First-principles data

formula  system  functional  remark  standard deviation over sites of the transition level above valence band (0/-1) [eV]  standard deviation over sites of the transition level above valence band (-1/-3) [eV]
amorphous Nb2O5  Ge on Nb's site  HSE06  this method failed its lab check; a learned potential made the glass  0.24  0.23